* CoVO₄ (Cmcm): r2SCAN+U one-dimensional rms displacement of Co atoms at 0 K 0.034 Å, one-dimensional rms displacement of V atoms at 0 K 0.035 Å, one-dimensional rms displacement of O atoms at 0 K 0.053 Å
* Sr4As2ClBr (Cmmm), P2/m order with 62% unlike pairs: DFT-PBEsol energy per atom referenced to the P2/m-ordered phase with 46% unlike pairs 51.65 meV per atom
* Ge₇C (Amm2), +1.6% biaxial strain in the (001) plane: DFT-r2SCAN V/N 20.4 Å³/atom
* AlAm₃O₅ (I4/mcm): DFT-r2SCAN per-atom electron population of the occupied O(2p) states 4.9, O 2p-band center vs. EF (occupied states) -5.28 eV